DFT results

| compound | space group | theory | remark | result |
|---|---|---|---|---|
| FeRuZnGe | I4/mmm | PET-OMat-S (machine-learned potential) | - | unit cell volume 212.4 Å³; number of atoms in the cell 16; volume per atom 13.27 Å³ |
| BiScSe3 | R-3, no. 148 | r²SCAN+rVV10 | - | unit cell volume (hexagonal axes) 816.0 Å³; number of formula units Z 6 |
| Na6Al2AsP3 | Cm, no. 8 | vdW-DF-C09 | - | unit cell volume 540.3 Å³; number of formula units Z 2 |
| Ba2HfSnSe6 | P-3m1 | SevenNet-l3i5 (machine-learned potential) | - | unit cell volume 298.7 Å³; number of atoms in the cell 10 |
| Y4BSeS2 | P2/m, no. 10 | DFT (r2SCAN) | - | unit cell volume (8 atoms) 173.7 Å³ |
| MgCdSi2As4 | I-4, no. 82 | DFT (PBEsol) | - | unit cell volume 376.9 Å³; number of formula units Z 2 |
| Mg5ZnO6 | P31m, no. 157 | PET-OMAD-S (machine-learned potential) | - | unit cell volume (12 atoms) 142.8 Å³ |
| strontium magnesium tungstate (Sr2MgWO6) | I4/m, no. 87 | SevenNet-0 (machine-learned potential) | - | unit cell volume 257.9 Å³; number of formula units Z 2 |
| Ta5NbC6 | Cmmm, no. 65 | MACE-MPA-0 (machine-learned potential) | - | unit cell volume 269.3 Å³; number of formula units Z 2; volume per atom 11.22 Å³ |
| PbGe7 | P3m1, no. 156 | GFN1-xTB (tight binding) | - | unit cell volume (8 atoms) 209.5 Å³; volume per atom 26.19 Å³ |
| K2Hg(BrO3)2(NO3)2 | Pnnm, no. 58 | DFT (r2SCAN) | - | unit cell volume 573.8 Å³; number of formula units Z 2 |
| Zn5In3 | P3m1, no. 156 | PET-OMat-S (machine-learned potential) | doubtful: it relaxed to a cell whose proportions differ from the given one's by over 8% | unit cell volume (Z = 1) 162.4 Å³ |
| Sr3MgIrO6 | R-3c | DFT (r2SCAN) | - | unit cell volume (hexagonal axes) 893.6 Å³; number of formula units Z 6; volume per atom 13.54 Å³ |
| Zr4CN3 | C2/m | MACE-MPA-0 (machine-learned potential) | - | unit cell volume 199.5 Å³; number of atoms in the cell 16; volume per atom 12.47 Å³ |
| GaVCGe | R3m, no. 160 | PET-OMAD-S (machine-learned potential) | - | unit cell volume (hexagonal axes, Z = 3) 181.7 Å³ |
| TaSiGe | P3112, no. 151 | SCAN | - | unit cell volume 135.1 Å³; number of formula units Z 3 |